DFT results

formula; space group; case; method; c-axis phonon thermal conductivity κph at T = 300 K (Boltzmann transport equation, r²SCAN meta-GGA) [W/mK]
KPb4LaSe6; I41/amd; temperature: 300; r²SCAN+rVV10; 0.97